Ti<sub>4</sub>C<sub>3</sub> [Cmmm, no. 65]; r2SCAN; unit cell volume: 162.0 Å³; number of atoms in the cell: 14
Er3Co2Ge4 [C2/m]; r2SCAN; unit cell volume (18 atoms): 327.6 Å³; volume per atom: 18.20 Å³
Cu<sub>2</sub>YCeO<sub>2</sub>Te<sub>2</sub> [P4mm, no. 99]; r2SCAN; unit cell volume (Z = 1): 154.6 Å³
antiperovskite CdNi<sub>3</sub>N; r2SCAN; unit cell volume (5 atoms): 55.60 Å³
Ir<sub>5</sub>MoTa<sub>4</sub> [P4/mmm, no. 123]; r2SCAN; unit cell volume (Z = 1): 156.0 Å³
Lu<sub>2</sub>Pm<sub>4</sub>O<sub>9</sub> [Cm, no. 8]; r2SCAN; unit cell volume: 436.2 Å³; number of formula units Z: 2
Os<sub>2</sub>SrSi<sub>2</sub> [I4/mmm, no. 139]; r2SCAN; unit cell volume (10 atoms): 182.1 Å³
Cu<sub>4</sub>PdSc [F-43m, no. 216]; r2SCAN+rVV10; unit cell volume: 318.0 Å³; number of formula units Z: 4
W<sub>3</sub>MoTe<sub>8</sub> [P-6m2, no. 187]; r2SCAN+rVV10; unit cell volume: 339.5 Å³; number of formula units Z: 1
Zr<sub>2</sub>N [P4<sub>2</sub>/mnm, no. 136]; r2SCAN; unit cell volume: 96.91 Å³; number of atoms in the cell: 6
orthorhombic bixbyite manganese(III) oxide; BLYP; unit cell volume: 876.0 Å³; number of atoms in the cell: 80
KGeOsO<sub>5</sub> [C2/c, no. 15]; r2SCAN; unit cell volume: 422.4 Å³; number of formula units Z: 4; volume per atom: 13.20 Å³